First-principles data

Ge₃C (space group P3m1), -0.8% (10-10) biaxial strain / DFT-PBEsol / near-Fermi-level density of states (DOS, window half-width ≈ 0.2 eV): 0.206 states/eV per atom / mean Fermi speed: 4.561 10⁵ m/s / orientationally averaged unscreened plasma frequency: 3.459 eV / (ρλ)_avg over directions: 24.88 10⁻¹⁶ Ω m² / strain energy: 1.317 meV per atom / average of the two in-plane principal stresses (tension taken as positive): -1.611 GPa
CdSnBi₂ (space group P4/mmm) / LAK / near-Fermi-level density of states (DOS, window half-width ≈ 0.2 eV): 0.489 states/eV per atom / mean Fermi speed: 8.315 10⁵ m/s
PdCuAsSeS (space group Cmc21) / BEEF-vdW / near-Fermi-level density of states (DOS, window half-width ≈ 0.2 eV): 0.439 states/eV per atom
Sr₄GaSi₃ (space group Pmm2), [001] axis strained uniaxially by +0.5% / DFT (r2SCAN) / near-Fermi-level density of states (DOS, window half-width ≈ 0.2 eV): 0.270 states/eV per atom / strain energy: 0.122 meV per atom / uniaxial stress (tension positive): 0.317 GPa